Calculated properties

Crystal & Space group & System & Theory & Remark & Result \\
\hline
Fe2SeS3 & No. 6 & at 300 K & r²SCAN & - & heat-carrier mean free path (median) 54 nm; median heat-carrier speed 3.9 km/s; median relaxation time τ of the heat carriers 13 ps \\
Sr2RhAgN & P4/mmm & - & r²SCAN & - & nearest-neighbour Rh–N distance 1.90 Å; nearest-neighbour Sr–N distance 2.71 Å; nearest-neighbour Sr–Ag distance 3.31 Å \\
CoPt2O6 & No. 162 & - & r2SCAN+U & - & imaginary dielectric function ε_2 (interband only) at 3 eV 6.0; imaginary dielectric function ε_2 (interband only) at 5 eV 8.2 \\
CaLaPd6 & No. 187 & - & r²SCAN & - & reflectance at 450 nm 44 %; reflectance at 550 nm 47 %; reflectance at 633 nm 46 %; reflectance at 650 nm 46 % \\
manganese thiochromite & No. 12 & - & r²SCAN & - & √⟨u²⟩ per Cartesian component for Mn at 298 K 0.100 Å; √⟨u²⟩ per Cartesian component for Cr at 298 K 0.076 Å; √⟨u²⟩ per Cartesian component for S at 298 K 0.080 Å \\
Fe2Co7Al2B8 & No. 44 & - & r²SCAN & - & ρ_calc 6.86 g/cm³; signed distance to the hull of all other phases (positive above) 31 meV atom⁻¹; E_coh 5.51 eV per atom; DOS at E_F 0.31 per eV per atom \\
Sc2CoAgGa4 & No. 38 & - & r²SCAN & - & ω_p 2.81 eV; square root of the mean-square Fermi velocity 3.45 ×10⁵ m/s; figure of merit ρ_0λ 23.5 ×10⁻¹⁶ Ω m²; minimum plasma frequency 2.35 eV; highest plasma frequency ω_p in any direction 3.23 eV; resistivity scaling figure of merit ρλ for the best axis 19.8 ×10⁻¹⁶ Ω m² \\
Gd3LuV4O16 & No. 21 & - & r²SCAN & - & atomic volume 13.5 Å³/atom \\
CsMgCoH6 & No. 149 & - & r²SCAN & - & 5p-projected electron count per Cs site in the occupied bands 6.0; normalized first moment of the occupied Cs 5p projected density of states about the VBM -8.45 eV; 3d-projected electron count per Co site in the occupied bands 8.0; normalized first moment of the occupied Co 3d projected density of states about the VBM -0.72 eV; 1s-projected electron count per H site in the occupied bands 1.4; normalized first moment of the occupied H 1s projected density of states about the VBM -2.80 eV \\
YMgAlSe4 & Imma & Si on Al's site, in the growth that favours it most & r2SCAN+rVV10 with HSE06 band edges & - & midgap formation energy 0.31 eV \\
K4Cu3(HAsO4)2(AsO4)2 & P21/c & - & r²SCAN & - & electron effective mass at 2° from the c axis 28 m0 \\
gold diantimonide & No. 205 & - & r²SCAN & - & √⟨u²⟩ per Cartesian component for Au at 0 K 0.035 Å; √⟨u²⟩ per Cartesian component for Sb at 0 K 0.039 Å \\
Ba3ZrTa4O15 & P4/mbm & - & r²SCAN & - & ρ_calc 7.54 g/cm³ \\
In7GeIrO8 & No. 216 & small electron polaron & r²SCAN & no self-trapped carrier was found & polaron stabilization energy 0.00 eV \\
TiW & No. 59 & - & r²SCAN & - & shear modulus 74.6 GPa; Young's modulus 198 GPa; Poisson's ratio (μ) 0.33; ρ_calc 11.8 g/cm³; modulus of hydrostatic compression 188 GPa; elastic anisotropy index Aᵁ 0.13 \\
VWO4 & No. 109 & (110) surface plane, terminated by 2 O over VW & r2SCAN+U & - & surface energy γ 1.26 J m⁻² \\
NaAl(AsO4)F & C2/c & at 600 K & r²SCAN & - & phonon thermal conductivity 3.2 W/m-K; phonon thermal conductivity of the isotopically pure crystal 3.2 W/m-K; κ_L at 100 nm grain size 2.9 W/m-K; thermal diffusivity α (lattice only) 0.95 mm²/s; C_V 3.39 MJ/(m³ K); specific-heat-weighted anharmonic phonon linewidth in percent of frequency 4.8 \\
Ac2CrAlO6 & No. 123 & - & WC+U & not the ground state & maximum local spin moment 2.535 μ_B \\
Sr3TiAl2O9 & No. 164 & -1% biaxial strain in the (0001) plane & GGA-PBEsol & - & min. optical phonon freq. at Γ (imag. as negative) 126.3 cm⁻¹ \\
Th5AsS4 & Immm & - & r²SCAN & - & K_0 118 GPa \\
BaSrO4 & No. 47 & - & GGA-PBEsol & - & atomic volume 16.5 Å³/atom \\
Cs3FBr2 & No. 164 & - & r²SCAN & - & min. optical phonon freq. at Γ (imag. as negative) 38.89 cm⁻¹ \\
hexagonal AuSn(10-11) deposited on cubic GeTe(100) & - & - & r2SCAN+rVV10 & - & shortest interatomic distance across the interface 2.56 Å \\
Ba2RhCuN & P4/mmm & - & r2SCAN+rVV10 & - & density of states at the Fermi energy 0.40 per eV per atom \\
La4O4ICl3 & No. 99 & - & r2SCAN+rVV10 & - & 5d-projected electron count per La site in the occupied bands 1.2; normalized first moment of the occupied La 5d projected density of states about the VBM -2.34 eV; 4f-projected electron count per La site in the occupied bands 0.2; normalized first moment of the occupied La 4f projected density of states about the VBM -1.43 eV; 2p-projected electron count per O site in the occupied bands 4.7; normalized first moment of the occupied O 2p projected density of states about the VBM -1.68 eV \\
RbRuH2Cl8 & No. 2 & - & r2SCAN+rVV10 & - & hole effective mass m_h* at 18° to the [1−10] axis 4.0 m0; hole effective mass m_h* at 19° to the [110] axis 9.3 m0; hole effective mass at 12° from the c* axis 31 m0 \\
KLi3TiO4 & P-1 & - & r2SCAN, Reuss's bound at 300 K & - & r2SCAN-calculated K_Reuss at 300 K 60.5 GPa \\
PbTe2 & No. 58 & - & GGA-PBEsol & - & atomic volume 37.9 Å³/atom \\
monazite-type calcium selenate & No. 14 & - & r²SCAN & without LO-TO splitting & highest optical phonon frequency at Γ 911 cm⁻¹ \\
Ca2Cu2Al & No. 71 & - & r²SCAN & - & EFG tensor eigenvalue V_zz for Ca -1.34 ×10²¹ V/m²; quadrupole asymmetry parameter for calcium 0.60; absolute value of eQV_zz/h at the calcium nucleus 1.32 MHz; position of the highest-frequency peak in the calcium NQR spectrum 0.273 MHz; EFG tensor eigenvalue V_zz for Cu 5.38 ×10²¹ V/m²; quadrupole asymmetry parameter for copper 0.27 \\
Ni4Zn3Ga2 & No. 12 & - & r²SCAN & - & average Bader volume of Ni 12.2 Å3; average Bader volume of Zn 11.5 Å3; average Bader volume of Ga 12.2 Å3 \\
Pu3As2N2 & No. 12 & - & r²SCAN & - & DOS at the Fermi level (SOC included) 0.63 per eV per atom \\